First-principles data

formula, space group, theory, cell volume [Å³], number of formula units Z
CoMn, "Pmma, No. 51", MEAM (force field), 45.68, 2